DFT results

Y6SnSe4 [Cmcm] by r2SCAN+rVV10 -> unit-cell volume (Z = 4) 1118 Å³, volume per atom 25.40 Å³
CaSi₂H₄I₂ [Fmm2, orthorhombic] by rev-vdW-DF2 -> cell volume V (36 atoms) 761.8 Å³
LiSn2As2 [R-3m] by r2SCAN+rVV10 -> unit-cell volume (hexagonal axes, 15 atoms) 349.1 Å³, volume per atom 23.27 Å³
Ba₂GdNiO₆ (barium gadolinium nickel oxide) [Fm3̄m, cubic] by r2SCAN+U -> volume of the conventional unit cell 560.0 Å³, number of atoms in the cell 40
Zn-Ga compound Zn₂Ga [P3̄m1, trigonal] by rSCAN -> volume of the conventional unit cell 46.18 Å³, number of atoms in the cell 3
CsRbNa₂Se₂ (cesium rubidium sodium selenide) [P4mm, tetragonal] by PBEsol -> volume of the unit cell 189.4 Å³, number of atoms in the cell 6, volume per atom 31.57 Å³
Ta-Co-W compound Ta₄CoW₅ [P4/mmm, tetragonal] by r²SCAN -> volume of the unit cell 161.8 Å³, number of formula units Z 1
O1-cobalt dioxide [P3̄m1, trigonal] by r²SCAN -> volume of the unit cell (Z = 1) 30.66 Å³